Simulation summary

With AM05, we obtain for C3Lu2N6 (R32) (+2.25% (10-10) biaxial strain) a strain energy of 7.793 meV per atom and an average of the two in-plane principal stresses (tension taken as positive) of 3.822 GPa.
With DFT-r2SCAN, we obtain for Ru2Sc3Si (P4/mmm) (using the Sc3Ru2Ga cell parameters) an intrinsic resistivity at 300 K of 9.7 μΩ·cm.
Calculations on VNi12Sb3 (P4/mmm) with DFT-r2SCAN yield a D(EF) of 0.76 per eV per atom.
Calculations on double perovskite LuO6RuSr2 with DFT-r2SCAN yield a hull distance of 0.0 meV per atom, a cohesive energy (E_coh) of 5.87 eV atom⁻¹ and a density of 6.81 g/cc.
Calculations on C13H17Cl2N5O2Pt (P-1) with r2SCAN+rVV10 yield a hull distance of 245 meV per atom, a cohesive energy (E_coh) of 4.66 eV atom⁻¹, a density of 2.19 g/cc and a ΔEf with SOC of -0.203 eV atom⁻¹.
With AM05, we obtain for BNa2O4Sc (I-4) a hole conductivity effective mass (directional harmonic mean) of 4.762 m₀.
Calculations on half-Heusler AuMnSb with DFT-r2SCAN yield a real part of the dielectric function at 633 nm of 9.8 and an imaginary dielectric function ε2(633 nm) of 19.
Calculations on HgO6PuRu (C2/c) with r2SCAN+U yield an avg. Bader charge (Hg) of 1.20 e, an avg. Bader charge (Pu) of 2.61 e, an avg. Bader charge (Ru) of 2.09 e and an avg. Bader charge (O) of -0.98 e.
Calculations on Cl6CuTl2V (P-3m1) with r2SCAN+U+rVV10 yield a magnetisation μ0M of 0.099 T.
With DFT-r2SCAN, we obtain for SrMg6Ni6 (Immm) an avg. Bader charge (Sr) of 1.15 e, an avg. Bader charge (Mg) of 1.41 e and an avg. Bader charge (Ni) of -1.60 e.
With DFT-r2SCAN, we obtain for CrRh6Zn5 (Cmmm) a mean Bader basin volume V_Bader of Cr of 9.6 Å^3, a mean Bader basin volume V_Bader of Rh of 16.3 Å^3 and a mean Bader basin volume V_Bader of Zn of 10.5 Å^3.
Calculations on Au4Ca3Zn7 (P-1) with BEEF-vdW yield a DOS near EF (about ±0.4 eV) of 0.410 states/eV per atom.
Calculations on Au3SbTe (R3m) with r2SCAN+rVV10 yield an enthalpy of formation of 0.06 eV atom⁻¹.
With r2SCAN+rVV10, we obtain for Na4MnPu3Se8 (R-3m) an atomic volume of 25.1 Å3/atom.
Calculations on AlAu6Sr (P4/mmm) with DFT-r2SCAN yield an absolute value of the nuclear quadrupole coupling constant of aluminum of 0.509 MHz and a highest ν_NQR(Al) of 0.153 MHz.
With DFT-r2SCAN, we obtain for La3PtAg (C2/m) a free-carrier plasma frequency of 2.44 eV, a √⟨v_F²⟩ of 2.94 ×10⁵ m/s, a resistivity–mean free path product (ρλ) of 26.5 ×10⁻¹⁶ Ω m², a ħω_p,min of 1.93 eV, a largest principal plasma frequency of 2.69 eV and a resistivity–mean free path product along the best axis of 22.6 ×10⁻¹⁶ Ω m².